According to DFT-PBEsol, LaHfNi2Ge2 in P-3m1 has a N(E) within ~0.2 eV of E_F of 0.576 states/eV per atom, a Hill-averaged shear modulus G_H of 65.02 GPa, a VRH-averaged elastic modulus E of 165.5 GPa, an elastic tensor component C11 of 238.0 GPa, an elastic tensor component C12 of 83.19 GPa and an elastic tensor component C13 of 75.96 GPa.